Computed values

According to r2SCAN, Pd₂CuIn (I4/mmm) has a partial DOS of Pd 4d states at EF per eV and Pd atom of 0.14, a partial DOS of Cu 3d states at EF per eV and Cu atom of 0.10, a partial DOS of In 5s states at EF per eV and In atom of 0.065 and a partial DOS of In 5p states at EF per eV and In atom of 0.33. At the r2SCAN shifted to the HSE06 gap level, Fe₂Si₃ (Pbcn) shows a RI (long-wavelength limit) of 4.26, an electronic part of the relative permittivity (εel) of 18.2, a real refractive index (589 nm) of 6.03, an optical anisotropy Δn in the long-wavelength limit of 0.368, a 589 nm birefringence of 1.504 and a direct-transition absorption onset at α = 1 × 10⁴ cm⁻¹ of 1.74 eV.